[PBEsol] VNiI2F [C2/m]: volume of the conventional unit cell (Z = 2) = 211.1 Å³
[PBEsol] Ca2PdGa3 [Fmmm]: volume of the conventional unit cell (48 atoms) = 980.8 Å³
[PET-OMAD-S (machine-learned potential)] SnGeSi4 [P3m1]: volume of the conventional unit cell = 135.5 Å³, number of formula units Z = 1, volume per atom = 22.58 Å³
[r2SCAN+rVV10] ZrSSe [P3m1]: volume of the conventional unit cell (3 atoms) = 72.77 Å³
[r2SCAN+D3(BJ)-ATM] ordered CuIn0.5Al0.5S2 [I-4]: volume of the conventional unit cell = 312.2 Å³, number of atoms in the cell = 16
[PBEsol] Ni2Se3 [R-3]: volume of the conventional unit cell (hexagonal axes) = 496.8 Å³, number of formula units Z = 6, volume per atom = 16.56 Å³
[r²SCAN] Ac2ZrP2N6 [R-3m]: volume of the conventional unit cell (hexagonal axes, 33 atoms) = 466.6 Å³
[r²SCAN] Te2SeSO8 [Cm]: volume of the conventional unit cell = 369.0 Å³, number of formula units Z = 2